Computed values

1. InZr$_{2}$N MAX phase: r²SCAN zero-point volume expansion 0.45 % of volume, volume V at T = 300 K 17.64 Å³ per atom, density at 300 K 7.33 g cm⁻³, bulk modulus without zero-point or thermal effects 142 GPa, bulk modulus B at 0 K 139 GPa, bulk modulus B at 300 K 137 GPa; vs experiment: density 7.53 g/cm³ (theoretical density from lattice parameters)